Computed values

Task: estimate the r2SCAN meta-GGA result for Al3Cu2IrSc3 (space group #189).
Answer: interband ε2 (0.5 eV) 91, interband ε2 (0.75 eV) 48, interband ε2 (1 eV) 33, interband ε2 (1.25 eV) 15, interband ε2 (1.5 eV) 13 and interband ε2 (2 eV) 17